LaCoO2 in R-3m
functional: GGA-PBE
unit cell volume (hexagonal axes, 12 atoms): 219.8 Å³
volume per atom: 18.32 Å³

C14 Mg2Y
functional: MEAM (force field)
cell volume V (Z = 4): 306.7 Å³